Computed values

Cu2AgAlS4 (space group I-42m) / DFT-r2SCAN / formation energy -0.56 eV/atom
orthorhombic MnRhBi3 (space group Cmmm, #65) / r²SCAN+rVV10 / formation energy -0.16 eV/atom
SnSbAs2 (space group Cm) / PET-OMAD-S (machine-learned potential) / formation energy -0.04 eV/atom
ZrCu4Ag (space group F-43m) / DFT-r2SCAN / formation energy -0.16 eV/atom
tetragonal Tl2NaInF6 (space group I4/m, #87) / SevenNet-l3i5 (machine-learned potential) / formation energy -2.38 eV/atom
tetragonal ScNbMnFe (space group P4_2/mmc, #131) / MS-PBEl (remark: doubtful) / formation energy -0.02 eV/atom
orthorhombic Hf2SiGe (space group Pmn2_1, #31) / PET-MAD-S 1.6 (machine-learned potential) / formation energy -0.76 eV/atom
orthorhombic Ta3Cr2Mn (space group Cmmm, #65) / PET-OMat-S (machine-learned potential) / formation energy -0.13 eV/atom
tetragonal Hf2IrRhPd2Ga2 (space group P-4m2, #115) / DFT-r2SCAN / formation energy -0.82 eV/atom
Hf2TiN (space group P63/mmc) / OFR2 / formation energy -0.99 eV/atom
chalcopyrite AgInS2 (space group I-42d) / DFT-r2SCAN / formation energy -0.58 eV/atom
orthorhombic SrAgSn (space group Pnma, #62) / DFT-r2SCAN / formation energy -0.55 eV/atom